{"formula": "orthorhombic carborundum (SiC)", "sg": "Cmmm", "case": "at 6 GPa", "xc": "r²SCAN+D3(BJ)", "lowest Γ-point phonon frequency excluding acoustic modes (imaginary reported as negative) [1/cm]": 242.1}
{"formula": "rhombohedral zinc germanium diarsenide (ZnGeAs2)", "sg": "R3m", "xc": "HSE", "DOS within ~0.2 eV of EF [states/eV per atom]": 0.066}
{"formula": "trigonal CoAs2O6(10-12)", "sg": "P-31m", "case": "O-terminated, with As beneath, from the bulk band edges", "xc": "r²SCAN+U", "valence band maximum below the vacuum level [eV]": 8.0}
{"formula": "Sr3Ti2TaO9", "sg": "P-3m1", "xc": "r²SCAN+U", "dNN(Ti–O) [Å]": 1.95, "dNN(Ta–O) [Å]": 1.98, "dNN(Sr–O) [Å]": 2.77}